Computed values

compound & space group & functional & unit-cell volume (Z = 8) [Å³] & volume per atom [Å³] \\
\hline
orthorhombic MoTaAgS$_4$ & Cmcm & r²SCAN+rVV10 & 1070 & 19.10 \\